First-principles data

HSE06 run on Ba2SrTeS2 (space group Cm, no. 8) finished: unit-cell volume (Z = 4) = 827.2 Å³
GFN1-xTB (tight binding) run on SnSi5C3Ge3 (space group P3m1) finished: unit-cell volume = 206.2 Å³, number of atoms in the cell = 12
r2SCAN+rVV10 run on Cs2Mg2W3O12 (space group P213) finished: unit-cell volume = 1268 Å³, number of atoms in the cell = 76
HSE06 run on Nb5Ni2 (space group I4/mmm, no. 139) finished: unit-cell volume = 221.2 Å³, number of formula units Z = 2
r2SCAN run on La2MgAlN (space group P4/mmm, no. 123) finished: unit-cell volume = 116.3 Å³, number of atoms in the cell = 5
PBEsol run on LaPrZn6Si4 (space group P6/mmm, no. 191) finished: unit-cell volume (Z = 1) = 207.2 Å³
MACE-MPA-0 (machine-learned potential) run on CsInS2 (space group I-4m2, no. 119) finished: unit-cell volume = 247.0 Å³, number of atoms in the cell = 8
PET-OMat-S (machine-learned potential) run on Pt4In (space group Imma, no. 74) finished: unit-cell volume (20 atoms) = 334.0 Å³, volume per atom = 16.70 Å³